Simulation summary

- Tm3N2 (P-3m1): r2SCAN+D4 bulk modulus 119 GPa
- Pm-3m YPd3(100) on Pnma BaH2(100): r2SCAN+rVV10 (remark: this method failed a lab check: work of separation) work of separation 1.99 J/m²